Q: What does rVV10 give for Mn2B (dimanganese boride) [Fddd, no. 70]?
A: The calculated E_g is 0.00 eV.
In experiments on Mn2B (phase not stated), the band gap is 0 eV (a metal, no gap).

Q: What does DFT-r2SCAN give for MgHf12PbGe4C6 [P-6, no. 174]?
A: The magnetic moment per atom is 0.00 μ_B/atom.